compound & space group & functional & calculated density [g/cm³] & energy relative to competing phases [meV/atom] & energy of cohesion [eV per atom] & Fermi-level density of states [per eV per atom] \\
\hline
cubic Co4MgSc & #216 & r2SCAN & 6.28 & -15 & 4.27 & 1.03 \\